Calculated properties

Task: estimate the r²SCAN result for the Zr-Mn-Ir compound Zr₂MnIr in P4/mmm, No. 123.
Answer: formation energy relative to the convex hull 131 meV per atom, cohesive energy 5.92 eV atom⁻¹, density of states at the Fermi level 0.64 per eV per atom, unenhanced Sommerfeld coefficient γ 6.04 mJ/(mol K²), density ρ 9.83 g/cm^3 and ΔH_f (incl. SOC) -0.479 eV atom⁻¹

Q: What does r2SCAN+U+rVV10 give for CrV₃O₁₀ (chromium vanadium oxide) in P4̄m2, No. 115?
A: The formation energy relative to the convex hull is 84 meV per atom, the density of states at the Fermi level is 0.22 per eV per atom, the unenhanced Sommerfeld coefficient γ is 7.1 mJ/(mol K²) and the density ρ is 3.53 g/cm^3.

Q: What does r²SCAN give for CaFe₆As₄ (calcium iron arsenide) in P6̄m2, No. 187?
A: The formation energy relative to the convex hull is 100 meV per atom, the cohesive energy is 3.99 eV atom⁻¹, the density of states at the Fermi level is 0.48 per eV per atom, the unenhanced Sommerfeld coefficient γ is 12.4 mJ/(mol K²) and the density ρ is 6.72 g/cm^3.

Q: What does r²SCAN give for PdV4S8 in P63/mmc?
A: The formation energy relative to the convex hull is 63 meV per atom, the cohesive energy is 4.54 eV atom⁻¹, the density of states at the Fermi level is 0.47 per eV per atom, the unenhanced Sommerfeld coefficient γ is 14.3 mJ/(mol K²) and the density ρ is 4.35 g/cm^3.

Task: estimate the r2SCAN+rVV10 result for CaLaTe2 in R-3m.
Answer: formation energy relative to the convex hull 40 meV per atom, cohesive energy 4.71 eV atom⁻¹, density of states at the Fermi level 0.47 per eV per atom, unenhanced Sommerfeld coefficient γ 4.40 mJ/(mol K²), density ρ 5.52 g/cm^3 and ΔH_f (incl. SOC) -1.837 eV atom⁻¹

Q: What does r²SCAN give for Sc₂Rh₃Ge₅ (scandium rhodium germanide) in Cmc2₁, No. 36?
A: The formation energy relative to the convex hull is 43 meV per atom, the cohesive energy is 5.10 eV atom⁻¹, the density of states at the Fermi level is 0.35 per eV per atom, the unenhanced Sommerfeld coefficient γ is 8.3 mJ/(mol K²) and the density ρ is 7.70 g/cm^3.

Task: estimate the r²SCAN result for Sc4GaSiO in Cmcm.
Answer: formation energy relative to the convex hull 80 meV per atom, cohesive energy 5.16 eV atom⁻¹, density of states at the Fermi level 0.58 per eV per atom, unenhanced Sommerfeld coefficient γ 9.52 mJ/(mol K²) and density ρ 3.84 g/cm^3

Q: What does r²SCAN give for Ni3Cu in P63/mmc?
A: The formation energy relative to the convex hull is 67 meV per atom, the cohesive energy is 4.40 eV atom⁻¹, the density of states at the Fermi level is 0.76 per eV per atom, the unenhanced Sommerfeld coefficient γ is 7.16 mJ/(mol K²) and the density ρ is 9.27 g/cm^3.

Task: estimate the r²SCAN result for Sc₂AlGe (scandium aluminum germanide) in P2₁/m, No. 11.
Answer: formation energy relative to the convex hull 83 meV per atom, cohesive energy 4.58 eV atom⁻¹, density of states at the Fermi level 0.60 per eV per atom, unenhanced Sommerfeld coefficient γ 5.64 mJ/(mol K²) and density ρ 3.93 g/cm^3

Task: estimate the r2SCAN+rVV10 result for Mn3Rh2Te8 in C2/m.
Answer: formation energy relative to the convex hull 116 meV per atom, cohesive energy 3.61 eV atom⁻¹, density of states at the Fermi level 0.33 per eV per atom, unenhanced Sommerfeld coefficient γ 10.1 mJ/(mol K²), density ρ 6.89 g/cm^3 and ΔH_f (incl. SOC) -0.374 eV atom⁻¹

Q: What does r²SCAN give for the Nb-Cr-Ru compound Nb₂CrRu in Fm3̄m, No. 225?
A: The formation energy relative to the convex hull is 71 meV per atom, the cohesive energy is 5.80 eV atom⁻¹, the density of states at the Fermi level is 0.38 per eV per atom, the unenhanced Sommerfeld coefficient γ is 3.56 mJ/(mol K²) and the density ρ is 9.23 g/cm^3.

Task: estimate the r²SCAN result for SrCu₃Se₃ (strontium copper selenide) in P6₃/m, No. 176.
Answer: formation energy relative to the convex hull 79 meV per atom, cohesive energy 3.75 eV atom⁻¹, density of states at the Fermi level 0.54 per eV per atom, unenhanced Sommerfeld coefficient γ 8.96 mJ/(mol K²) and density ρ 5.33 g/cm^3

Q: What does r²SCAN give for the Pd-Pt-Zn-Al compound PdPtZnAl in F4̄3m, No. 216?
A: The formation energy relative to the convex hull is 43 meV per atom, the cohesive energy is 4.52 eV atom⁻¹, the density of states at the Fermi level is 0.35 per eV per atom, the unenhanced Sommerfeld coefficient γ is 3.36 mJ/(mol K²), the density ρ is 11.57 g/cm^3 and the ΔH_f (incl. SOC) is -0.791 eV atom⁻¹.

Q: What does r²SCAN give for U₆Fe₁₆Si₇ (uranium iron silicide) in Fm3̄m, No. 225?
A: The formation energy relative to the convex hull is 61 meV per atom, the cohesive energy is 5.04 eV atom⁻¹, the density of states at the Fermi level is 0.90 per eV per atom, the unenhanced Sommerfeld coefficient γ is 61.5 mJ/(mol K²), the density ρ is 9.93 g/cm^3 and the ΔH_f (incl. SOC) is -0.238 eV atom⁻¹.

Q: What does r²SCAN give for BaRuGaP (barium ruthenium gallium phosphide) in P4/nmm, No. 129?
A: The formation energy relative to the convex hull is 123 meV per atom, the cohesive energy is 4.41 eV atom⁻¹, the density of states at the Fermi level is 0.31 per eV per atom, the unenhanced Sommerfeld coefficient γ is 2.92 mJ/(mol K²) and the density ρ is 5.84 g/cm^3.

Task: estimate the r²SCAN result for RbCa(CO3)2 in C2/c.
Answer: formation energy relative to the convex hull 62 meV per atom, cohesive energy 5.46 eV atom⁻¹, density of states at the Fermi level 0.33 per eV per atom, unenhanced Sommerfeld coefficient γ 7.7 mJ/(mol K²) and density ρ 2.83 g/cm^3

Task: estimate the r²SCAN result for AsCoGe in P2₁/c, No. 14.
Answer: formation energy relative to the convex hull 60 meV per atom, cohesive energy 3.94 eV atom⁻¹, density of states at the Fermi level 0.31 per eV per atom, unenhanced Sommerfeld coefficient γ 2.19 mJ/(mol K²) and density ρ 7.58 g/cm^3

Q: What does r²SCAN give for ZrNbNiSi₂ (zirconium niobium nickel silicide) in C2/m, No. 12?
A: The formation energy relative to the convex hull is 43 meV per atom, the cohesive energy is 6.07 eV atom⁻¹, the density of states at the Fermi level is 0.48 per eV per atom, the unenhanced Sommerfeld coefficient γ is 5.65 mJ/(mol K²) and the density ρ is 6.60 g/cm^3.

Task: estimate the r²SCAN result for CaAu₃Ge (calcium gold germanide) in P4/nmm, No. 129.
Answer: formation energy relative to the convex hull 26 meV per atom, cohesive energy 3.74 eV atom⁻¹, density of states at the Fermi level 0.41 per eV per atom, unenhanced Sommerfeld coefficient γ 4.85 mJ/(mol K²), density ρ 11.15 g/cm^3 and ΔH_f (incl. SOC) -0.501 eV atom⁻¹

Q: What does r²SCAN give for Ca₂HfPt₄Si₃ (calcium hafnium platinum silicide) in P4̄m2, No. 115?
A: The formation energy relative to the convex hull is 73 meV per atom, the cohesive energy is 5.76 eV atom⁻¹, the density of states at the Fermi level is 0.60 per eV per atom, the unenhanced Sommerfeld coefficient γ is 14.0 mJ/(mol K²), the density ρ is 10.13 g/cm^3 and the ΔH_f (incl. SOC) is -1.018 eV atom⁻¹.

Q: What does r²SCAN give for antiperovskite AlCLu₃?
A: The formation energy relative to the convex hull is 0.0 meV per atom, the cohesive energy is 5.42 eV atom⁻¹, the density of states at the Fermi level is 0.09 per eV per atom, the unenhanced Sommerfeld coefficient γ is 1.05 mJ/(mol K²) and the density ρ is 8.92 g/cm^3.

Q: What does r²SCAN give for TiPd4Al in C2/m?
A: The formation energy relative to the convex hull is 47 meV per atom, the cohesive energy is 4.81 eV atom⁻¹, the density of states at the Fermi level is 0.48 per eV per atom, the unenhanced Sommerfeld coefficient γ is 6.72 mJ/(mol K²) and the density ρ is 9.35 g/cm^3.

Q: What does r²SCAN give for the Fe-Ga compound Fe₃Ga in Pm3̄n, No. 223?
A: The formation energy relative to the convex hull is 72 meV per atom, the cohesive energy is 4.26 eV atom⁻¹, the density of states at the Fermi level is 0.54 per eV per atom, the unenhanced Sommerfeld coefficient γ is 5.12 mJ/(mol K²) and the density ρ is 7.99 g/cm^3.

Task: estimate the r²SCAN result for the Ti-Au-Zn compound TiAu₄Zn in C2/m, No. 12.
Answer: formation energy relative to the convex hull 13 meV per atom, cohesive energy 3.63 eV atom⁻¹, density of states at the Fermi level 0.35 per eV per atom, unenhanced Sommerfeld coefficient γ 4.98 mJ/(mol K²), density ρ 14.99 g/cm^3 and ΔH_f (incl. SOC) -0.342 eV atom⁻¹